Calculated properties

Compound; Space group; Theory; Result
orthorhombic Pt2GeP2S; Pca21, no. 29; hybrid DFT (HSE06); unit-cell volume (24 atoms) 386.9 Å³
chalcopyrite ZnSnSb2; -; DFT (r2SCAN); "unit-cell volume (Z = 4) 505.0 Å³; volume per atom 31.56 Å³"